r2SCAN with HSE06 band edges run on AlSiP [P3m1], Se on P's site, site 1b at 1/3 2/3 0.09 finished: ε(1+/0) − Ev = 1.61 eV, Ec − ε(1+/0) = 0.04 eV
HSE run on c-indium oxide, C_O-W_In (remark: C_O–W_In(+7) has rearranged away from the named sites; the host may rearrange around C_O–W_In(+7); C_O–W_In(+7) may not be converged; C_O–W_In(+6) has rearranged away from the named sites; the host may rearrange around C_O–W_In(+6); C_O–W_In(+6) may not be converged; a level of C_O–W_In may be missing) finished: ε(7+/6+) − Ev = 1.09 eV, Ec − ε(7+/6+) = 1.51 eV
r2SCAN with HSE06 band edges run on spinel zinc thioaluminate, V_Al (remark: further charges may be stable) finished: ε(3+/2+) − Ev = 0.19 eV, Ec − ε(3+/2+) = 3.25 eV, ε(2+/1+) − Ev = 0.67 eV, Ec − ε(2+/1+) = 2.76 eV, ε(1+/1−) − Ev = 1.37 eV, Ec − ε(1+/1−) = 2.06 eV
r2SCAN+rVV10 with HSE06 band edges run on orthorhombic magnesium mercury selenide (MgHg2Se3) [Imm2, no. 44], F_Se, Wyckoff site 2b, x = 0, y = 0.5, z = 0.27 finished: ε(1+/0) − Ev = 0.96 eV, Ec − ε(1+/0) = 0.01 eV
r2SCAN with HSE06 band edges run on monoclinic gallium oxide, S_O, Wyckoff 4i, at 0.16 0 0.61 in direct coordinates (remark: further charges may be stable) finished: ε(2+/0) − Ev = 1.46 eV, Ec − ε(2+/0) = 2.72 eV
r2SCAN with HSE06 band edges run on Dion–Jacobson CsBa2Ta3O10, O_i finished: ε(2+/1+) − Ev = 0.68 eV, Ec − ε(2+/1+) = 2.70 eV, ε(1+/0) − Ev = 1.46 eV, Ec − ε(1+/0) = 1.92 eV, ε(0/2−) − Ev = 2.90 eV, Ec − ε(0/2−) = 0.48 eV
r2SCAN+rVV10 with HSE06 band edges run on wurtzite gallium antimonide [P63mc, no. 186], Sn_Sb finished: ε(0/1−) − Ev = 0.02 eV, Ec − ε(0/1−) = 0.72 eV
HSE run on MgAl2O4 [Cmcm], Al on Mg's site finished: ε(1+/1−) − Ev = 6.12 eV, Ec − ε(1+/1−) = 1.00 eV
HSE run on α-Si3N4 [P31c], O on N's site, site 6c at 0.0 0.69 0.04 finished: ε(1+/1−) − Ev = 4.12 eV, Ec − ε(1+/1−) = 2.01 eV
r2SCAN+rVV10 with HSE06 band edges run on monoclinic aluminum tin selenide (Al4SnSe7) [Pc, no. 7], Se_Al, 2a site at (0, 0.06, 0) finished: ε(1−/3−) − Ev = 2.07 eV, Ec − ε(1−/3−) = 1.14 eV
HSE run on rhombohedral SrLaSbTe [R3m, no. 160], V_Te (remark: further charges may be stable) finished: ε(2+/1+) − Ev = 0.60 eV, Ec − ε(2+/1+) = 0.31 eV
r2SCAN+rVV10 with HSE06 band edges run on BaYCuTe2Se [Cmcm], Se vacancy (remark: further charges may be stable) finished: ε(2+/0) − Ev = 0.63 eV, Ec − ε(2+/0) = 0.64 eV
HSE run on PdB2O4 [I-42d, no. 122], erbium atom occupying a palladium lattice site, Wyck. 4a, frac. coords. 0 0 0 (remark: further charges may be stable; 4f levels left out) finished: ε(1+/0) − Ev = 2.45 eV, Ec − ε(1+/0) = 0.48 eV
r2SCAN with HSE06 band edges run on orthorhombic CdAsP [I212121, no. 24], V_As finished: ε(1+/0) − Ev = 1.13 eV, Ec − ε(1+/0) = 0.02 eV
HSE run on monoclinic bismuth oxide (Bi2O3) [P21/c, no. 14], Bi_i finished: ε(5+/3+) − Ev = 0.56 eV, Ec − ε(5+/3+) = 2.78 eV, ε(3+/1+) − Ev = 1.74 eV, Ec − ε(3+/1+) = 1.59 eV
r2SCAN with HSE06 band edges run on triclinic CaGe2O5, La_Ca (remark: further charges may be stable) finished: ε(1+/0) − Ev = 4.58 eV, Ec − ε(1+/0) = 0.04 eV